* orthorhombic Ru$_{2}$Si$_{3}$, (100)-oriented surface, half a layer of Si termination above Si and Ru and, on the other side, half a layer of Si termination above Si and 2 Ru: r2SCAN meta-GGA mean surface energy 2.30 J/m², mean tensile surface stress averaged over directions 1.2 N/m
* La$_{2}$Y$_{2}$Sn$_{2}$O (I4/mmm), (103)-oriented surface, YO termination above Sn and, on the other side, Sn termination above La: r2SCAN meta-GGA mean surface energy 1.10 J/m², mean tensile surface stress averaged over directions 0.8 N/m